First-principles data

Task: estimate the PBEsol result for Mg$_{6}$FeCoC$_{8}$ (P$\bar{1}$, No. 2).
Answer: volume 11.4 Å^3/atom

Q: What does r2SCAN+SOC give for electrons in the conduction band of Y$_{4}$Te$_{3}$Se$_{2}$S$_{2}$ (C2/m, No. 12)?
A: The (PF/τ)_max (300 K) is 28 ×10¹⁰ W/(m K² s), the (PF/τ)_max (600 K) is 51 ×10¹⁰ W/(m K² s) and the (PF/τ)_max (900 K) is 63 ×10¹⁰ W/(m K² s).

Q: What does HSE06 give for CsBrCl$_{2}$ (P6$_{3}$/mmc, No. 194)?
A: The length of lattice vector a is 5.707 Å, the cell parameter along the c axis is 14.72 Å, the ρ is 2.269 g/cc, the average nearest-neighbor distance is 2.675 Å, the d$_{min}$(Br–first shell) is 2.386 Å and the maximum distance from Br to its first-shell neighbors is 2.386 Å.

Q: What does r2SCAN give for Mg$_{3}$Ta$_{2}$N$_{4}$ (R$\bar{3}$m, No. 166)?
A: The theoretical energy band gap is 0.00 eV.

Q: What does HSE06 give for SrSF (Cmce, No. 64)?
A: The theoretical energy band gap is 2.72 eV.

Q: What does PBEsol give for Hf$_{6}$RhPb$_{2}$ (P$\bar{6}$2m, No. 189) (-1% strain applied along the [0001] axis)?
A: The mean density of states in a window of roughly ±0.2 eV centred on E$_{F}$ is 0.796 states/eV per atom and the stress along the uniaxial loading direction (positive for tension) is -0.965 GPa.

Q: What does PBEsol give for Ba$_{4}$Hf$_{3}$O$_{10}$ (I4/mmm, No. 139) (sheared by +1.5% between the [100] and [001] axes)?
A: The frequency of the lowest Γ-point optical mode (negative values denote imaginary frequencies) is 50.06 cm-1.

Q: What does PBEsol give for NbVW2Ti4C8 (C2/m)?
A: The volume is 10.0 Å^3/atom.

Task: estimate the r2SCAN result for delafossite PrCuO$_{2}$.
Answer: frequency of the strongest IR mode 294 cm-1, band strength A of the most intense IR absorption 1259 km/mol, sum of IR intensities 2194 km/mol and highest polar LO phonon frequency 708 cm-1

Q: What does r2SCAN+rVV10 give for C$_{12}$H$_{7}$NO$_{3}$ (P$\bar{1}$, No. 2)?
A: The electron effective mass for density of states calculations is 5.0 m_e, the N$_{c}$ at 300 K is 2.8e+20 per cm³, the splitting between the lowest and second-lowest conduction bands is 0.12 eV, the m$_{h}$ is 8.3 m_e, the m*$_{DOS}$,h is 8.5 m_e and the 300 K effective density of valence-band states N$_{V}$ is 6.2e+20 per cm³.

Q: What does r2SCAN+rVV10 with HSE06 band edges give for the Bi$_{2}$Te$_{2}$Se/ZrNBr vdW heterojunction (remark: this method failed a lab check: barrier for holes)?
A: The valence band offset E$_{v}$(bottom layer) − E$_{v}$(top layer) is -1.381 eV.

Q: What does HSE06 give for K$_{2}$Zn(NH$_{2}$)$_{4}$ (P2$_{1}$/c, No. 14)?
A: The theoretical energy band gap is 3.73 eV.